[r²SCAN] magnesium zinc phosphide MgZn2P2 [P42/nmc]: conventional cell volume = 768.8 Å³, number of atoms in the cell = 40
[r²SCAN] LaIn3S6 [P21/m]: conventional cell volume (Z = 2) = 452.6 Å³
[GGA-PBEsol] ZnTlInSnP4 [I-4]: conventional cell volume = 387.0 Å³, number of atoms in the cell = 16
[rev-vdW-DF2] tin tungsten molybdenum sulfide Sn2WMoS8 [P3m1]: conventional cell volume = 240.7 Å³, number of formula units Z = 1, volume per atom = 20.06 Å³
[r²SCAN] intermetallic ZrCo2Zn [P4/mmm]: conventional cell volume (4 atoms) = 55.16 Å³
[r2SCAN+D3(BJ)-ATM] Ga3AlN3As [Cm]: conventional cell volume = 214.0 Å³, number of formula units Z = 2, volume per atom = 13.37 Å³
[r²SCAN] bismuth americium tin oxide BiAm3Sn4O14 [R-3m]: conventional cell volume (hexagonal axes, Z = 3) = 889.7 Å³
[r²SCAN] ruthenium osmium telluride RuOsTe4 [P21/c]: conventional cell volume (12 atoms) = 267.4 Å³
[HSE12+SOC] Mg2SbN [R-3m]: conventional cell volume (hexagonal axes, 12 atoms) = 197.9 Å³
[rev-vdW-DF2] Hf3SnS7Se [P3m1]: conventional cell volume (Z = 1) = 271.0 Å³
[optB88-vdW] potassium zinc gold selenide KZnAuSe2 [Cmme]: conventional cell volume (Z = 4) = 532.2 Å³
[r²SCAN] intermetallic Au3Li [Fmmm]: conventional cell volume (16 atoms) = 262.7 Å³, volume per atom = 16.42 Å³
[GGA-PBE] lithium magnesium chloride Li2MgCl4 [Fd-3m]: conventional cell volume = 1178 Å³, number of atoms in the cell = 56
[r²SCAN] FeAl3O6 [Cm]: conventional cell volume = 197.4 Å³, number of atoms in the cell = 20
[HSE12] La6As2PSb3 [C2/m]: conventional cell volume (Z = 2) = 762.7 Å³
[PET-MAD-S 1.6 (machine-learned potential)] rubidium yttrium copper sulfide RbY2CuS4 [Cmcm]: conventional cell volume (32 atoms) = 751.4 Å³
[r²SCAN] palladium titanium fluoride PdTiF6 [Fm-3m]: conventional cell volume = 520.6 Å³, number of formula units Z = 4, volume per atom = 16.27 Å³
[r²SCAN] K2AgP [Cmcm]: conventional cell volume = 449.3 Å³, number of atoms in the cell = 16
[GGA-PBEsol] Rb2HfBr6 [I4/m]: conventional cell volume (18 atoms) = 597.8 Å³, volume per atom = 33.21 Å³
[GGA-PBEsol] tungsten molybdenum oxide WMoO6 [P4/n]: conventional cell volume = 214.9 Å³, number of formula units Z = 2, volume per atom = 13.43 Å³
[PET-MAD-S 1.6 (machine-learned potential)] CaCu2SiSe3Te [Ama2]: conventional cell volume (Z = 4) = 777.3 Å³
[r²SCAN] strontium magnesium iridium oxide Sr3MgIrO6 [R-3c]: conventional cell volume (hexagonal axes, 66 atoms) = 893.6 Å³
[GFN1-xTB (tight binding)] In4As3Sb [P-4m2]: conventional cell volume = 237.8 Å³, number of formula units Z = 1
[MS-B86bl] TiSi3C4 [P3m1]: conventional cell volume (8 atoms) = 89.23 Å³
[r²SCAN] MnI2·2H2O [C2/m]: conventional cell volume = 326.3 Å³, number of atoms in the cell = 18
[r²SCAN] cadmium ruthenium oxide CdRu2O6 [P42/mnm]: conventional cell volume = 206.6 Å³, number of formula units Z = 2
[r²SCAN] LaFe2PN [Cmcm]: conventional cell volume (20 atoms) = 267.8 Å³
[r2SCAN+U] cesium plutonium iodide Cs2PuI6 [Fm-3m]: conventional cell volume (Z = 4) = 1736 Å³
[GGA-PBE] dwornikite (NiSO4·H2O): conventional cell volume (Z = 4) = 357.5 Å³, volume per atom = 9.930 Å³
[PET-MAD-S 1.6 (machine-learned potential)] CsCdBr3 [P63/mmc]: conventional cell volume = 350.8 Å³, number of formula units Z = 2, volume per atom = 35.08 Å³
[r2SCAN+rVV10] Hg2ZnTe2S [Cmc21]: conventional cell volume (Z = 4) = 692.4 Å³
[SevenNet-0 (machine-learned potential)] lithium iridium oxide Li2IrO3 [C2/m]: conventional cell volume = 317.8 Å³, number of formula units Z = 4